Simulation summary

Crystal, Space group, Theory, Debye average elastic wave velocity (v_m) [km s⁻¹], Maximum speed of sound in any direction [km s⁻¹], Lowest elastic wave velocity along any direction [km s⁻¹], Polycrystalline acoustic impedance [MRayl], Amorphous limit of the lattice thermal conductivity at 300 K from the Cahill model [W/mK]
CoAl(BO3)2, P2/c, r2SCAN, 6.62, 11.41, 5.21, 43.6, 1.84